r2SCAN meta-GGA predicts that GaInO3 (space group P63/mmc) has a conventional cell volume of 116.5 Å³ and a number of formula units Z of 2.

r²SCAN+D3(BJ) predicts that cubic BN has a unit cell volume of 46.70 Å³ and a number of atoms in the cell of 8.

r²SCAN+rVV10 gives Mg3In2AlP3Se2S (space group Pmn21) a unit-cell volume (Z = 4) of 1161 Å³.

HISS gives Zr2VMo2 (space group R-3m) a cell volume (hexagonal axes, Z = 3) of 264.1 Å³ and a volume per atom of 17.61 Å³.

rev-vdW-DF2 gives Hf25Te52 (space group P-3) a volume of the unit cell (77 atoms) of 2314 Å³.

DFT (PBEsol) predicts that AlAgSeS (space group P3m1) has a unit cell volume (12 atoms) of 232.0 Å³.

DFT (PBE) gives CrMn2C (space group Pnma) a volume of the unit cell of 149.3 Å³ and a number of atoms in the cell of 16.

r²SCAN+rVV10 gives CdBeTe2 (space group Pna21) a unit-cell volume of 444.3 Å³, a number of atoms in the cell of 16 and a volume per atom of 27.77 Å³.